Task: estimate the r²SCAN result for tetragonal Fe2VTi3 in P4/mmm.
Answer: energy above hull 16 meV/atom, cohesive energy 4.82 eV/atom and density 6.18 g/cm³

Task: estimate the r²SCAN result for monoclinic Al2GaScO6 in C2/c.
Answer: energy above hull 64 meV/atom, cohesive energy 6.19 eV/atom and density 4.14 g/cm³

Q: What does r²SCAN+rVV10 give for rhombohedral In4CdP4Se in R3m?
A: The energy above hull is 11 meV/atom, the cohesive energy is 3.30 eV/atom and the density is 4.94 g/cm³.

Q: What does r²SCAN give for tetragonal Al5CuSe8 in P-42m?
A: The energy above hull is 8 meV/atom, the cohesive energy is 3.93 eV/atom and the density is 4.13 g/cm³.

Task: estimate the r²SCAN+rVV10 result for Cs4GeBr6 in R-3c.
Answer: energy above hull 18 meV/atom, cohesive energy 3.13 eV/atom and density 4.07 g/cm³

Q: What does r²SCAN give for Na2LiVO4 in Pmn21?
A: The energy above hull is 21 meV/atom, the cohesive energy is 4.86 eV/atom and the density is 2.65 g/cm³.

Task: estimate the r²SCAN+U result for triclinic MoCr2SiO6 in P1.
Answer: energy above hull 175 meV/atom and density 5.39 g/cm³

Task: estimate the r²SCAN result for trigonal ZrInRbF6 in P-31c.
Answer: energy above hull 81 meV/atom, cohesive energy 4.89 eV/atom and density 4.08 g/cm³

Q: What does r²SCAN give for SrAg2GeO4 in I222?
A: The energy above hull is 81 meV/atom, the cohesive energy is 4.40 eV/atom and the density is 6.22 g/cm³.

Q: What does r²SCAN give for monoclinic Ta2LaO5N in P21?
A: The energy above hull is 26 meV/atom, the cohesive energy is 7.36 eV/atom, the density is 8.37 g/cm³ and the formation energy with spin-orbit coupling is -3.045 eV/atom.

Q: What does r²SCAN give for orthorhombic PbAsO2Cl in P212121?
A: The energy above hull is 0.0 meV/atom, the cohesive energy is 3.91 eV/atom, the density is 5.80 g/cm³ and the formation energy with spin-orbit coupling is -1.307 eV/atom.

Q: What does r²SCAN+rVV10 give for orthorhombic PbH4Se in Cmcm?
A: The energy above hull is 65 meV/atom, the cohesive energy is 2.69 eV/atom, the density is 4.70 g/cm³ and the formation energy with spin-orbit coupling is -0.133 eV/atom.

Q: What does r²SCAN+rVV10 give for SrZnSbI in R-3m?
A: The energy above hull is 17 meV/atom, the cohesive energy is 3.05 eV/atom, the density is 5.03 g/cm³ and the formation energy with spin-orbit coupling is -1.075 eV/atom.

Q: What does r²SCAN give for rhombohedral Pu3ScK4O8 in R-3m?
A: The energy above hull is 22 meV/atom, the cohesive energy is 5.27 eV/atom, the density is 6.73 g/cm³ and the formation energy with spin-orbit coupling is -2.764 eV/atom.

Q: What does r²SCAN+rVV10 give for monoclinic LiBH4·H2O in P21/c?
A: The energy above hull is 86 meV/atom, the cohesive energy is 3.37 eV/atom and the density is 0.83 g/cm³.

Task: estimate the r²SCAN+rVV10 result for Cs2SiTe2S in C2/m.
Answer: energy above hull 0.0 meV/atom, cohesive energy 3.42 eV/atom, density 3.96 g/cm³ and formation energy with spin-orbit coupling -1.011 eV/atom